TaB2 (I4_1/amd) / r2SCAN meta-GGA / interband ε2 (3 eV): 5.5 / interband ε2 (5 eV): 9.5
Ca3RhN3 (P6_3/m) / r2SCAN meta-GGA / interband ε2 (3 eV): 7.8 / interband ε2 (5 eV): 3.8